Calculated properties

## monoclinic Ca1 O4 W1 [P2/c]
DFT (r2SCAN) results
unit cell volume: 152.6 Å³
number of atoms in the cell: 12
volume per atom: 12.72 Å³

## Ca3V2Cu2P4 [P-3m1]
DFT (r2SCAN) results
volume of the conventional unit cell: 202.6 Å³
number of formula units Z: 1
volume per atom: 18.42 Å³

## orthorhombic CaZrO3
DFT (r2SCAN) results
unit-cell volume (20 atoms): 259.1 Å³

## NaAgC2 [P4/mmm]
DFT (LDA) results
volume of the conventional unit cell (Z = 1): 67.28 Å³

## orthorhombic Ga1 Sb1 Ti1 [Fdd2]
DFT-PBEsol results
cell volume V (Z = 8): 431.3 Å³

## hexagonal Pt1 Sc1 Sn1 [P-62c]
DFT-PBEsol results
unit cell volume: 342.7 Å³
number of formula units Z: 6

## purple plague (AuAl2)
DFT-PBEsol results
unit cell volume: 216.0 Å³
number of atoms in the cell: 12
volume per atom: 18.00 Å³

## trigonal Hg1 Se6 Zn5 [P3m1]
PET-MAD-S 1.6+D3(BJ) (machine-learned potential) results
cell volume V (12 atoms): 280.8 Å³

## Bi2MoO6 [Aea2]
r2SCAN+rVV10 results
unit cell volume (36 atoms): 492.8 Å³

## tetragonal Al1 N4 Ti2 Y1 [P-42m]
PET-MAD-S 1.6 (machine-learned potential) results
unit cell volume (Z = 1): 103.5 Å³

## AgGaTe2 [I-42d]
BEEF-vdW results
volume of the conventional unit cell (Z = 4): 522.6 Å³
volume per atom: 32.66 Å³

## tetragonal Br2 Cl4 Cs2 V1 [I4/mmm]
DFT-PBEsol results
unit cell volume: 541.5 Å³
number of formula units Z: 2

## cubic Ge1 Pd1 [F-43m]
hybrid DFT (HSE06) results
unit cell volume (Z = 4): 173.8 Å³

## tetragonal Ag1 Cr1 Li1 O4 [I-4]
WC results
volume of the unit cell (14 atoms): 201.8 Å³

## cubic Au1 In2 [Fm-3m]
DFT-PBE results
cell volume V: 305.9 Å³
number of formula units Z: 4

## cubic Mo2 Ta1 Ti1 [Fm-3m]
EAM (force field) results
unit cell volume: 264.0 Å³
number of atoms in the cell: 16